formula, symmetry, case, theory, remark, result, lab value
rhombohedral LiCuF₂, R3̄m, -, r2SCAN+rVV10, -, calculated Kane energy of the transition across the least direct gap 0.00 eV, -
face-centered cubic Ir, -, -, PBE, -, elastic Debye temperature 416.3 K, "Debye temperature 425 K (fcc, 0 K)"
TaWO5(ClO2), P-1, -, r2SCAN, -, electronic permittivity 4.71, -
tetragonal TaNbW, I4mm, -, r2SCAN, -, formation energy -0.05 eV/atom, -
KMg2F5, P-62m, -, r2SCAN, -, volume 13.9 Å³/atom, -
trigonal ordered GaSe₀.₇₅S₀.₂₅, P3m1, -, LDA, -, calculated smallest direct gap 0.695 eV, -
rock salt YS, Fm3̄m, -, AM05, without LO-TO splitting, highest zone-center phonon frequency 298 cm-1, -
Bi2MnO6, P-31c, -, r2SCAN+U, -, volume 13.3 Å³/atom, -
CaF2-type PtGa₂, -, "[110], [001] shear strain component = +2.25%", r2SCAN, without LO-TO splitting, highest zone-center phonon frequency 168 cm-1, -
RbAgTe, Pnma, -, "a calculation of effective masses (r2SCAN on HSE06+D3's structure, without spin-orbit coupling)", -, mean hole mass 0.46 mₑ; density-of-states mass of the electrons 0.14 mₑ; electron mass in the lightest direction 0.12 mₑ; electron mass in the heaviest direction 0.21 mₑ; electrons' distance to the next band at their edge 0.57 eV; density-of-states mass of the holes 0.52 mₑ, -
tetragonal Cu₂HgO₄, I4₁/a, -, r2SCAN, -, volume 11.1 Å³/atom, -
tetragonal Sc₃Ru, I4̄2m, -, r2SCAN, -, density 4.72 g/cm³; energy above competing phases 49 meV/atom; cohesive energy 4.93 eV/atom; states at Fermi level 0.85 per eV per atom, -
Hf2Ti3Al, P-6m2, -, r2SCAN, -, density 7.78 g/cm³; energy above competing phases 105 meV/atom; cohesive energy 5.15 eV/atom; states at Fermi level 0.94 per eV per atom, -
monoclinic TaOI₂, C2/m, "temperature: 300, mass of: I, mass: 79.9", "Boltzmann equation in r2SCAN+rVV10, with I's mass set to 79.9", -, "mean lattice thermal conductivity at 300 K by the Boltzmann equation in r2SCAN, with one element's mass changed 12.88 W/(m K); lattice thermal conductivity in its best direction at 300 K by the Boltzmann equation in r2SCAN, with one element's mass changed 23.45 W/(m K); lattice thermal conductivity in its worst direction at 300 K by the Boltzmann equation in r2SCAN, with one element's mass changed 1.00 W/(m K); ratio of the best direction's lattice thermal conductivity to the worst's at 300 K by the Boltzmann equation in r2SCAN, with one element's mass changed 23.34; mean lattice thermal conductivity with one isotope of each element at 300 K by the Boltzmann equation in r2SCAN, with one element's mass changed 12.88 W/(m K); mean width of the phonons, as a share of their frequency, at 300 K by the Boltzmann equation in r2SCAN, with one element's mass changed 1.0 %", -
tetragonal Nb₂Si, I4/mcm, -, r2SCAN, -, volume 16.3 Å³/atom, -
cubic Rb₃GaF₆, Fm3̄m, -, r2SCAN, without LO-TO splitting, highest zone-center phonon frequency 552 cm-1, -